Formula	Symmetry	Method	Remark	Result
Au4Pd4Mg	I4/mmm	DFT-r2SCAN	-	volume of the conventional unit cell 290.2 Å³; number of formula units Z 2; volume per atom 16.12 Å³
CaCdBr2	R-3m	DFT-PBEsol	doubtful: two programs disagree under PBEsol	conventional cell volume (hexagonal axes) 424.1 Å³; number of atoms in the cell 12
Zn3SnO4	P3m1	AM05	-	volume of the conventional unit cell (Z = 1) 107.3 Å³
Li6S2HI	C2	MACE-MPA-0 (machine-learned potential)	-	unit cell volume 367.9 Å³; number of formula units Z 2
FeZr5Sb2	I4/mcm	DFT-r2SCAN	-	cell volume (Z = 4) 681.3 Å³; volume per atom 21.29 Å³
Ga3Ag2	P-3m1	DFT-HSE06	-	cell volume (Z = 1) 95.70 Å³; volume per atom 19.14 Å³
SnAg2	Fm-3m	MACE-MPA-0 (machine-learned potential)	-	unit cell volume (12 atoms) 283.7 Å³
NO22Zr6S5F15	P1	DFT-r2SCAN	-	unit cell volume 831.5 Å³; number of atoms in the cell 49
PbHgDy	F-43m	MS-B86bl	-	volume of the conventional unit cell (12 atoms) 353.7 Å³
Cs4Na2O	I4/mmm	DFT-PBE	-	conventional cell volume 837.3 Å³; number of atoms in the cell 14
NbZrPb2O6	R3m	SevenNet-0 (machine-learned potential)	-	unit-cell volume (hexagonal axes) 437.6 Å³; number of atoms in the cell 30; volume per atom 14.59 Å³
L12 Co3Ti	-	CHGNet 0.3.0 (machine-learned potential)	-	volume of the conventional unit cell (4 atoms) 46.48 Å³
W7TiSi16O48	C2	r²SCAN+U	-	cell volume V 1764 Å³; number of formula units Z 2
BeK2Cs2As2	R-3m	SCAN	-	unit-cell volume (hexagonal axes) 819.4 Å³; number of formula units Z 3
ZrNbCSn	P-3m1	r²SCAN+D3(BJ)-ATM	-	volume of the conventional unit cell (Z = 2) 134.4 Å³; volume per atom 16.80 Å³
Ga3B5N7P	P3m1	DFT-PBEsol	-	unit cell volume 137.5 Å³; number of atoms in the cell 16
MoO3·H2O	Ama2	r²SCAN+rVV10	-	cell volume 301.8 Å³; number of formula units Z 4
CdSbAlS4	I-4	PET-OMat-S (machine-learned potential)	-	unit cell volume (14 atoms) 368.7 Å³
MgZnHfTiN4	P2/m	DFT (LDA)	-	unit-cell volume 80.79 Å³; number of formula units Z 1
Pb2SbBr	R-3m	DFT-PBEsol	-	volume of the unit cell (hexagonal axes, 12 atoms) 387.8 Å³; volume per atom 32.31 Å³
Ag2GeSeTe	P2_1/m	DFT-PBEsol	-	unit cell volume (Z = 2) 229.4 Å³
NaHo4S5	Immm	DFT-r2SCAN	-	unit cell volume 415.8 Å³; number of formula units Z 2
AlCuY2	Fm-3m	DFT-r2SCAN	-	cell volume V (16 atoms) 362.7 Å³
InRbH4	I4_1/a	DFT-r2SCAN	-	conventional cell volume (24 atoms) 446.6 Å³; volume per atom 18.61 Å³